DFT results

GGA-PBEsol run on Pt₁₆ZrBi (space group #12) finished: lowest zone-center optical phonon frequency (negative if imaginary) = 69.27 cm^-1
MACE-MPA-0 (machine-learned potential) run on LaZn₂Al₂ (space group #123) finished: lowest zone-center optical phonon frequency (negative if imaginary) = 103.1 cm^-1
r²SCAN run on Sn2PbSi (space group P-6m2) finished: lowest zone-center optical phonon frequency (negative if imaginary) = 20.55 cm^-1
optPBE-vdW run on CaLaYAg (space group #99) finished: lowest zone-center optical phonon frequency (negative if imaginary) = 66.77 cm^-1
GGA-PBEsol run on palladium selenate (space group #15), +2.4% [100] uniaxial strain finished: lowest zone-center optical phonon frequency (negative if imaginary) = 94.80 cm^-1, average high-frequency dielectric constant = 4.743, zero-frequency electronic refractive index (directional average) = 2.178
SOGGA run on In₂Al₂PAs₃ (space group #156) finished: lowest zone-center optical phonon frequency (negative if imaginary) = 37.33 cm^-1
r²SCAN run on Ti4TaCo3 (space group P4/mmm), +1.6% uniaxial strain along [110], other dimensions held finished: lowest zone-center optical phonon frequency (negative if imaginary) = 66.17 cm^-1
r²SCAN run on AlGa₃N₃P (space group #8) finished: lowest zone-center optical phonon frequency (negative if imaginary) = 110.5 cm^-1
PET-MAD-S 1.6 (machine-learned potential) run on HfVGa (space group #74) finished: lowest zone-center optical phonon frequency (negative if imaginary) = 67.53 cm^-1
GGA-PBEsol run on lithium tetrafluoroaurate (space group #140) finished: lowest zone-center optical phonon frequency (negative if imaginary) = -101.6 cm^-1, average high-frequency dielectric constant = 2.854, zero-frequency electronic refractive index (directional average) = 1.690
r²SCAN run on Lu₃CuO₆ (space group #2), +1% [100] uniaxial strain finished: lowest zone-center optical phonon frequency (negative if imaginary) = 78.89 cm^-1
SevenNet-0 (machine-learned potential) run on Ta₂NbWCo₈ (space group #115) finished: lowest zone-center optical phonon frequency (negative if imaginary) = 40.60 cm^-1
PET-OMat-S (machine-learned potential) run on BaSrBiI (space group #160) finished: lowest zone-center optical phonon frequency (negative if imaginary) = 41.41 cm^-1
SevenNet-0 (machine-learned potential) run on Sc2O2Te (space group P-3m1) finished: lowest zone-center optical phonon frequency (negative if imaginary) = 102.3 cm^-1
HSE06+D3 run on Au₂SiSe₃ (space group #36), fixed Au₂SiS₃ cell finished: lowest zone-center optical phonon frequency (negative if imaginary) = 33.75 cm^-1
GGA-PBEsol run on RbFeF6 (space group R-3m), on the lattice of RbRuF6 finished: lowest zone-center optical phonon frequency (negative if imaginary) = 11.51 cm^-1